Simulation summary

We ran r2SCAN+rVV10 on Br6 Mg1 Zn2 in C2/c and found that its electron effective mass is 0.33 m0. When Ga2 Te5 in I4/m (applied [001]–[100] shear of +1.12%) is calculated with SCAN (remark: doubtful), the electron effective mass is 0.20 m0. We ran r2SCAN+rVV10 on C2H3N in Cmc2_1 and found that its electron effective mass is 1.30 m0. We ran r2SCAN+rVV10 on Ag3 Rb1 Se4 Zr1 in P-43m and found that its electron effective mass is 0.31 m0. We ran r2SCAN+rVV10 on Cs2La2HfSe6 in C2/m and found that its electron effective mass is 0.80 m0. We ran r2SCAN+U on Al2 Cr1 La3 O9 in P-3m1 and found that its electron effective mass is 0.61 m0. We ran r²SCAN on Nd2 O6 Te1 in P2_12_12_1 and found that its electron effective mass is 0.62 m0. We ran r²SCAN on Na3MoO4F in Pnma and found that its electron effective mass is 7.40 m0. We ran r2SCAN+U on Cr2 Mn1 Na3 O6 in C2/m and found that its electron effective mass is 15.00 m0. We ran r²SCAN on Mn1 Na1 P1 in P4/nmm and found that its electron effective mass is 1.50 m0. We ran r2SCAN+U on MnGa2O4 in Imma and found that its electron effective mass is 0.28 m0. When Bi2 Mg1 O6 V1 in P2_1/c is calculated with r2SCAN+U, the electron effective mass is 3.10 m0.